First-principles data

monoclinic Na3SbBO7P (P21/m) / r²SCAN / modulus of the boron nuclear quadrupole coupling e²Qq/h 2.51 MHz / highest B NQR frequency 1.32 MHz / principal EFG component Vzz at the P site -2.92 ×10²¹ V/m² / ηQ(P) 0.04
monoclinic Co4Pd (C2/m) / SevenNet-l3i5 (machine-learned potential) / formation enthalpy 0.03 eV/atom
C22H28MnN6O10S2 (P-1) / r²SCAN+rVV10 / ΔE to next VB (same spin) 0.36 eV / magnitude of the VBM offset between spin channels 1.60 eV
tetragonal Cu2La2O2TeS (P4mm) / r²SCAN / average La vibrational frequency ωav 133 cm-1 / average Cu vibrational frequency ωav 87 cm-1 / average O vibrational frequency ωav 370 cm-1 / average Te vibrational frequency ωav 109 cm-1 / average S vibrational frequency ωav 211 cm-1
Ba6PdPtAu2 (R3) / r²SCAN / principal EFG component Vzz at the Pd site -0.28 ×10²¹ V/m² / ηQ(Pd) 0.00 / modulus of the palladium nuclear quadrupole coupling e²Qq/h 4.41 MHz / highest Pd NQR frequency 1.32 MHz
orthorhombic WSr2O5 (Pnma), mobile holes (h⁺) / HSE06 with spin–orbit coupling / highest power factor normalised by the relaxation time at 300 K 11 ×10¹⁰ W/(m K² s) / highest power factor normalised by the relaxation time at 600 K 14 ×10¹⁰ W/(m K² s) / highest power factor normalised by the relaxation time at 900 K 14 ×10¹⁰ W/(m K² s)
monoclinic GdPbF5 (C2/c) / r²SCAN / DOS effective mass md* of the conduction band 0.93 m_e / effective density of states for electrons at T = 300 K 2.2e+19 per cm³ / energy separation to the next conduction band of the same spin 0.13 eV / energy offset to the CBM of the other spin channel 0.06 eV / mh 5.7 m_e / mdh* 6.4 m_e
rhombohedral GaAu6AgBa2 (R-3m) / r²SCAN / N_5d(EF) of Ba in states/(eV·Ba atom) 0.60 / N_4d(EF) of Ag in states/(eV·Ag atom) 0.070 / N_5d(EF) of Au in states/(eV·Au atom) 0.067 / N_4s(EF) of Ga in states/(eV·Ga atom) 0.15 / N_4p(EF) of Ga in states/(eV·Ga atom) 0.27
trigonal RhKRbCl6 (P312) / r²SCAN+rVV10 shifted to the HSE06 gap / calculated energy difference ΔE (absorption onset minus band gap) 0.09 eV / direct absorption edge (α = 10 μm⁻¹) 2.07 eV / maximum theoretical PV efficiency for a 0.5-micrometer-thick absorber (direct absorption only) 23.6 %
BaUON2 (P4/mmm) / r²SCAN / me* in the ab plane 15 m_e / electron m* (∥ c) 12 m_e
amorphous indium-tellurium-selenium (8 at.% In, 20 at.% Te and 72 at.% Se) / r²SCAN+rVV10 (remark: a learned potential made the glass) / cv (harmonic, 100 K) 0.208 J/g·K / cv (harmonic, 150 K) 0.238 J/g·K / cv (harmonic, 200 K) 0.251 J/g·K / cv (harmonic, 250 K) 0.258 J/g·K / cv (harmonic, 300 K) 0.262 J/g·K / cv (harmonic, 400 K) 0.267 J/g·K
Dy2OS2 (P21/c), O on S's site, site 4e at 0.18 0.63 0.58 / r²SCAN with HSE06 band edges / ZPL position for electron capture by a center of charge +1 3.27 eV / lattice relaxation energy for electron capture by the +1 charge state 0.68 eV / mean phonon energy ħω for electron capture at q = +1 29 meV / lower limit on the Huang–Rhys factor for electron capture by a center of charge +1 23.6 / classical ΔEb for nonradiative electron capture at charge +1 2.46 eV / PL peak position for radiative electron capture by the +1 charge state 2.59 eV
amorphous Zn46Ge29Sn25 oxide / r²SCAN+rVV10 (remark: a learned potential made the glass; this method failed its lab check; its conductivities tend to be low) / AF thermal conductivity at 600 K 0.846 W/mK
LaRhTe (F-43m) / r²SCAN / maximum thickness-shear mode (TSM) coupling k² 0.5 % / largest transverse piezoelectric stress coefficient e31,f of a film clamped in plane 0.25 C m⁻² / maximum energy harvesting figure of merit e31,f²/ε 0.3 GPa
Fd-3m ScNi2(111) on P63mc CdBr2(0001) [4H polytype], lattice match 2 / r²SCAN+rVV10 / smallest cross-interface atomic separation 2.75 Å / dipole-induced potential shift at the interface -1.40 eV
tetragonal AuBa2Sb (P4/mmm), Sr substitutional on Ba, doped with 6.25% strontium / PBEsol / DOS within ~0.4 eV of EF 0.391 states/eV per atom